compound & symmetry & case & theory & result \\
\hline
AlB2-type ZrB2 & P6/mmm & - & PET-OMat-S (machine-learned potential) & min. optical phonon freq. at Γ (imag. as negative) 448.0 1/cm \\
rhombohedral Al4P3As & R3m & - & GGA-PBE & min. optical phonon freq. at Γ (imag. as negative) 71.50 1/cm \\
half-Heusler lithium zinc phosphide & - & -1.5% uniaxial strain along [111] & GGA-PBEsol & min. optical phonon freq. at Γ (imag. as negative) 236.4 1/cm; direction-averaged lattice contribution to the thermal conductivity at 300 K 10.35 W/(m K); κL perpendicular to c at 300 K 10.07 W/(m K); κL along the c axis at 300 K 10.92 W/(m K); average lattice thermal conductivity of the isotopically pure crystal at 300 K 10.58 W/(m K) \\
B2 MgY & - & +1.6% uniaxial strain along [110] & r²SCAN & min. optical phonon freq. at Γ (imag. as negative) 222.5 1/cm; electron-phonon coupling constant λ 0.401; electron MFP at 300 K 4.035 nm \\
monoclinic TiMo3 & P2/m & - & EAM (force field) & min. optical phonon freq. at Γ (imag. as negative) 139.4 1/cm \\
CaAl2Si2-type BaMg2As2 & P-3m1 & - & GGA-PBEsol & min. optical phonon freq. at Γ (imag. as negative) 91.52 1/cm; direction-averaged lattice contribution to the thermal conductivity at 300 K 5.737 W/(m K); κL perpendicular to c at 300 K 6.102 W/(m K); κL along the c axis at 300 K 5.007 W/(m K); average lattice thermal conductivity of the isotopically pure crystal at 300 K 5.808 W/(m K) \\
monoclinic lithium metaplumbate (Li2PbO3) & C2/c & - & GGA-PBEsol & min. optical phonon freq. at Γ (imag. as negative) 83.23 1/cm \\
AgAlO2 & P63/mmc & - & SevenNet-l3i5 (machine-learned potential) & min. optical phonon freq. at Γ (imag. as negative) 46.71 1/cm \\
ZrPdSn & F-43m & - & GGA-PBEsol & min. optical phonon freq. at Γ (imag. as negative) 176.3 1/cm; direction-averaged lattice contribution to the thermal conductivity at 300 K 15.41 W/(m K); average lattice thermal conductivity of the isotopically pure crystal at 300 K 16.48 W/(m K) \\
D022 VAl3 & I4/mmm & -2.4% uniaxial strain along [110], other dimensions held & GGA-PBEsol & min. optical phonon freq. at Γ (imag. as negative) 226.4 1/cm \\
β-brass (CuZn) & - & -1% biaxial strain in the (111) plane & GGA-PBEsol & min. optical phonon freq. at Γ (imag. as negative) 205.7 1/cm \\
cristobalite-type BAsO4 & I-4 & - & PET-OMAD-S (machine-learned potential) & min. optical phonon freq. at Γ (imag. as negative) 204.9 1/cm; direction-averaged lattice contribution to the thermal conductivity at 300 K 44.23 W/(m K); κL perpendicular to c at 300 K 46.97 W/(m K); κL along the c axis at 300 K 38.74 W/(m K); average lattice thermal conductivity of the isotopically pure crystal at 300 K 44.37 W/(m K) \\